Simulation summary

* Hg4TeSe3 in P-43m: GGA-PBE cell volume (8 atoms) 258.2 Å³, volume per atom 32.27 Å³
* YAlH6 in R-3m: GGA-PBEsol cell volume (hexagonal axes, Z = 3) 198.8 Å³
* Li8Te3S in Pm-3m: PET-OMAD-S (machine-learned potential) cell volume 244.6 Å³, number of formula units Z 1
* Ta3N4 in Pnma: r²SCAN unit cell volume 288.4 Å³, number of formula units Z 4
* PbLaSn2O6 in R32: MACE-MPA-0 (machine-learned potential) cell volume (hexagonal axes) 438.2 Å³, number of atoms in the cell 30
* SnAl2GeP4 in Fmm2: rMS-RPBEl volume of the conventional unit cell 687.5 Å³, number of formula units Z 4
* NbAu4 in I4/m: MACE-MPA-0 (machine-learned potential) conventional cell volume (10 atoms) 177.8 Å³
* Sr2SbAsO6 in C2/m: GGA-PBEsol volume of the conventional unit cell 264.8 Å³, number of atoms in the cell 20, volume per atom 13.24 Å³
* BaGa2GeS6 in P1: r2SCAN+rVV10 unit cell volume (Z = 1) 230.6 Å³, volume per atom 23.06 Å³
* Mg2Ga2O5 in P2: r²SCAN volume of the unit cell 717.1 Å³, number of formula units Z 8, volume per atom 9.960 Å³
* ScNiAs in P-62m: r²SCAN cell volume 136.6 Å³, number of formula units Z 3
* AgAl3 in P4/mmm: GGA-PBE unit cell volume (4 atoms) 67.08 Å³
* SrFI in P4/nmm: GGA-PBE cell volume V 179.9 Å³, number of formula units Z 2
* Mo4RhPt2Ni in Amm2: r²SCAN cell volume V (Z = 2) 233.3 Å³, volume per atom 14.58 Å³
* Cr2PSb in P-6m2: GGA-PBE (remark: not the ground state) conventional cell volume 66.97 Å³, number of formula units Z 1
* CsPuCl14 in C2: r2SCAN+rVV10 unit cell volume 966.1 Å³, number of formula units Z 2
* C33H24N4 in P1: r2SCAN+rVV10 volume of the conventional unit cell (61 atoms) 570.4 Å³, volume per atom 9.350 Å³
* LiLuS2 in I41/amd: GGA-PBEsol unit-cell volume 300.8 Å³, number of formula units Z 4
* MgAg2 in Immm: EAM (force field) (remark: doubtful: it relaxed to a cell whose proportions differ from the given one's by over 8%) volume of the unit cell (Z = 2) 111.7 Å³
* Ga3BNAs3 in Pmm2: HSE cell volume 137.5 Å³, number of atoms in the cell 8
* SrCaY4O8 in F-43m: PET-MAD-S 1.6 (machine-learned potential) unit-cell volume 914.4 Å³, number of formula units Z 4
* ScPO4 in P2_1/c: PET-MAD-S 1.6+D3(BJ) (machine-learned potential) unit cell volume (12 atoms) 109.9 Å³
* LaCuGa2Al4 in P4/mmm: PET-MAD-S 1.6 (machine-learned potential) unit cell volume (8 atoms) 146.8 Å³
* BaScGeH in P-6m2: LDA unit cell volume (Z = 1) 84.64 Å³, volume per atom 21.16 Å³